DFT results

Crystal; Space group; Case; Functional; Remark; Formation energy from the elements [eV/atom]; experimental value
stannite Cu₂CoSnS₄; -; -; revPBE+D3; D3 may have made this false; -0.3; -
BeWSiO6; P312; -; r2SCAN; -; -2.5; -
V-Ru-Co compound V₆RuCo; Pm-3; -; BEEF-vdW; -; -0.2; -
BaZrWN4; P21/m; -; r2SCAN; -; -1.1; -
Sm₃AuO₆ (samarium gold oxide); P-1; -; HSE06; -; -2.7; -
Cs₄TlF₅ (cesium thallium fluoride); I4; -; LDA; doubtful: it includes the strain energy of another functional's geometry; -2.6; -
Ru₃Si (ruthenium silicide); Fm-3m; -; MACE-MPA-0 (machine-learned potential); -; 0.0; -
TlGaBr₄ (thallium gallium bromide); P2₁/c; -; r2SCAN+rVV10; -; -1.0; -
K₂TiF₆ (potassium titanium fluoride); P6₃mc; -; r2SCAN; -; -3.5; -
BaCuIn₂Ge (barium copper indium germanide); I4mm; -; r2SCAN; -; -0.4; -
CuInSe2; P-4m2; -; r2SCAN+rVV10; -; -0.5; CuInSe2 (I-42d): formation enthalpy -200 kJ/mol, or -0.52 eV/atom
AuScO₂ (gold scandium oxide); R-3m; -; RPA@r2SCAN; -; -2.4; -
NiBiSe (nickel bismuth selenide); Pmn2₁; -; r2SCAN+rVV10; -; -0.3; -
6R-CaSi₂; -; -; r2SCAN; -; -0.4; formation enthalpy -151.04 kJ/mol
Ba-Au-Al-Sn compound Ba₂Au₃Al₄Sn; P-4m2; -; r2SCAN; -; -0.6; -
UWO6; P-1; no spin; r2SCAN+U; -; -2.7; -